Simulation summary

* NbCo2Zn in P4/mmm, tetragonal: r²SCAN magnetic moment per atom 0.00 μB per atom